DFT results

monoclinic Rb2ScSbTe4 in P2/m was studied in DFT-LDA (remark: doubtful), where its direction-averaged hole mass m_h (harmonic mean) equals 0.428 mₑ. Within DFT (r2SCAN), orthorhombic LiNd2HO3 in Immm (T/K = 300) is found to have a median group velocity of heat-carrying phonons of 3.4 km s⁻¹. Within DFT (r2SCAN), orthorhombic BaZnF4 in Cmc21 is found to have a m_e*[001] of 0.51 mₑ, an a-axis electron effective mass of 0.53 mₑ and an electron effective mass m_e* along the b direction of 0.58 mₑ. Within r²SCAN+rVV10, the BaZrO3(100)/MgSe(100) interface is found to have a W_sep of 0.824 J/m², a shortest film–substrate distance of 2.08 Å and an interface dipole potential step ΔV of -1.17 eV.